Computed values

- Ga2Al2AsP3 (P3m1): PET-OMat-S (machine-learned potential) unit-cell volume (8 atoms) 172.5 Å³
- Ti₂HfZn (I4/mmm): DFT (LDA) cell volume V (Z = 2) 129.7 Å³
- RuIn₃ (P4₂/mnm): DFT-PBEsol cell volume 350.6 Å³, number of atoms in the cell 16
- SOF2 (P1): HSE06+D3(BJ) unit-cell volume (Z = 1) 71.48 Å³, volume per atom 17.87 Å³
- Hg6Ge2O7 (C2/m): DFT (r2SCAN) cell volume V (Z = 2) 543.9 Å³
- Te₄AsP₃Cl₄ (P3m1): HSE06+D3 cell volume V (Z = 1) 327.1 Å³
- Ga5AlP6 (R3): GFN1-xTB (tight binding) unit-cell volume (hexagonal axes, 36 atoms) 803.1 Å³
- UCuSn (P6₃/mmc): MACE-MPA-0 (machine-learned potential) cell volume V 120.8 Å³, number of formula units Z 2
- Ba₂AgCuAl₆ (R-3m): hybrid DFT (HSE06) cell volume V (hexagonal axes, Z = 3) 713.9 Å³
- SrCu3InO4 (Ama2): DFT (r2SCAN) volume of the conventional unit cell (Z = 4) 486.1 Å³, volume per atom 13.50 Å³
- YScAlN3 (P2/c): PET-MAD-S 1.6+D3(BJ) (machine-learned potential) cell volume V 271.7 Å³, number of formula units Z 4, volume per atom 11.32 Å³
- fcc Zr: N12 unit cell volume 90.69 Å³, number of atoms in the cell 4
- FeB-type YPt: SCAN conventional cell volume (8 atoms) 174.3 Å³
- Ba₂CuAu₆In (C2/m): DFT (r2SCAN) conventional cell volume (20 atoms) 512.4 Å³
- La5ON4 (Immm): DFT (r2SCAN) unit-cell volume (20 atoms) 366.0 Å³
- LiTmV₂O₆ (C2/c): PBE+U unit cell volume (Z = 4) 448.4 Å³, volume per atom 11.21 Å³
- BaAg₃AlSi (P-6m2): DFT-PBEsol unit cell volume (Z = 1) 124.1 Å³
- IrNiSn₄ (P4/mmm): AM05 unit-cell volume (Z = 1) 122.5 Å³
- PaAuSn (P6₃/mmc): DFT-PBEsol unit-cell volume 130.5 Å³, number of atoms in the cell 6
- IrB (Pnma): hybrid DFT (HSE06) cell volume V 89.22 Å³, number of atoms in the cell 8
- CdSnO2 (Cm): DFT-PBE cell volume (24 atoms) 470.0 Å³
- V₂Al₅Ge₅ (Cmcm): DFT-PBE conventional cell volume (Z = 4) 803.0 Å³
- SrAg₄In₂ (I4/mmm): DFT (r2SCAN) cell volume (14 atoms) 305.1 Å³
- TiMoNiAl (F-43m): DFT-PBEsol unit cell volume 220.0 Å³, number of atoms in the cell 16
- Ga₂Te₄Se (C2/m): r²SCAN+D4 cell volume V 432.9 Å³, number of formula units Z 2, volume per atom 30.92 Å³
- Ga2SiO3 (P1): DFT (r2SCAN) conventional cell volume (78 atoms) 1141 Å³, volume per atom 14.63 Å³
- InAlP2 (P3m1): DFT-PBEsol unit cell volume (4 atoms) 91.04 Å³
- FrKScAgCl₆ (F-43m): hybrid DFT (HSE06) unit cell volume (Z = 4) 1158 Å³, volume per atom 28.96 Å³
- SrHfF6 (Fm-3m): hybrid DFT (HSE06) unit cell volume (32 atoms) 694.7 Å³
- Pd₃CuAu₁₂ (P4/mmm): DFT (r2SCAN) volume of the conventional unit cell (Z = 1) 266.4 Å³
- MoSn₄ (I-42m): DFT-PBEsol cell volume V (10 atoms) 234.5 Å³, volume per atom 23.45 Å³
- CuFeO(AsO₄) (Pnnm): DFT (r2SCAN) cell volume V (Z = 4) 426.2 Å³, volume per atom 13.32 Å³